Zr$_2$Rh$_3$Zn$_2$ [C2/m]
functional: r2SCAN meta-GGA
colour CIELAB (L*): 75
colour CIELAB (a*): 3
colour CIELAB (b*): 4
colour CIELAB (C*): 5

CaY5As6 [C2/m]
functional: r²SCAN+rVV10
colour CIELAB (L*): 62
colour CIELAB (a*): 1
colour CIELAB (b*): 3
colour CIELAB (C*): 3

Ga$_2$AlSn [R$\bar{3}$m]
functional: r2SCAN meta-GGA
colour CIELAB (L*): 94
colour CIELAB (a*): 0.00
colour CIELAB (b*): 0.00
colour CIELAB (C*): 0.00

Zr$_2$ZnAl [P4/mmm]
functional: r2SCAN meta-GGA
colour CIELAB (L*): 75
colour CIELAB (a*): 2
colour CIELAB (b*): 1
colour CIELAB (C*): 3

Cu$_3$Rh$_3$S$_8$ [R$\bar{3}$m]
functional: r2SCAN meta-GGA
colour CIELAB (L*): 70
colour CIELAB (a*): 1
colour CIELAB (b*): -8
colour CIELAB (C*): 8

LaCoGaN [P4/nmm]
functional: r2SCAN meta-GGA
colour CIELAB (L*): 73
colour CIELAB (a*): -1
colour CIELAB (b*): 10
colour CIELAB (C*): 10

Ba$_2$AgIn [P4/mmm]
functional: r2SCAN meta-GGA
colour CIELAB (L*): 77
colour CIELAB (a*): -6
colour CIELAB (b*): -4
colour CIELAB (C*): 8

Y2SiSe [I41/amd]
functional: r2SCAN meta-GGA
colour CIELAB (L*): 65
colour CIELAB (a*): 0.00
colour CIELAB (b*): -2
colour CIELAB (C*): 2

Ca$_3$YS$_4$ [Cmmm]
functional: r2SCAN meta-GGA
colour CIELAB (L*): 29
colour CIELAB (a*): -4
colour CIELAB (b*): -15
colour CIELAB (C*): 16

Nb$_6$WRh [I4/mmm]
functional: r2SCAN meta-GGA
colour CIELAB (L*): 84
colour CIELAB (a*): 1
colour CIELAB (b*): 4
colour CIELAB (C*): 4

SrLa$_5$As$_6$ [C2/m]
functional: r²SCAN+rVV10
colour CIELAB (L*): 60
colour CIELAB (a*): 0.00
colour CIELAB (b*): 1
colour CIELAB (C*): 1

La$_6$SiSb$_2$S$_3$ [C2/m]
functional: r²SCAN+rVV10
colour CIELAB (L*): 62
colour CIELAB (a*): -1
colour CIELAB (b*): -3
colour CIELAB (C*): 3